Computed values

formula, space group, theory, result
TiPtSi, Pnma, PET-MAD-S 1.6 (machine-learned potential), unit-cell volume (Z = 4) 177.6 Å³; volume per atom 14.80 Å³
Cs3YBi2, Ibam, r2SCAN+rVV10, unit-cell volume (Z = 4) 1231 Å³
AlMo₅, C2/m, HISS, unit-cell volume 182.3 Å³; number of atoms in the cell 12; volume per atom 15.19 Å³
BiSb₃Te₆, R3m, r2SCAN+rVV10, "unit-cell volume (hexagonal axes, Z = 3) 1009 Å³; volume per atom 33.63 Å³"
RuO2, Pa-3, HSEsol, unit-cell volume (Z = 4) 111.1 Å³
AlCr₄W, F4̄3m, hybrid DFT (HSE06), unit-cell volume 298.6 Å³; number of atoms in the cell 24
ordered LiIn₀.₅Al₀.₅Te₂, I4̄, DFT-PBEsol, unit-cell volume 494.5 Å³; number of atoms in the cell 16
ordered In₀.₇₅Al₀.₂₅P, Pm, DFT (r2SCAN), unit-cell volume (8 atoms) 194.6 Å³
CoNiAs, Pnma, DFT-PBEsol, unit-cell volume (12 atoms) 141.6 Å³
Cl₂Yb, Pbca, vdW-DF3-opt2, unit-cell volume (24 atoms) 585.4 Å³
rock-salt SrTe, Fm3̄m, DFT (r2SCAN), unit-cell volume (Z = 4) 301.5 Å³
Nb₃Sb₂Ti₃, Pmm2, DFT (r2SCAN), unit-cell volume (Z = 1) 144.4 Å³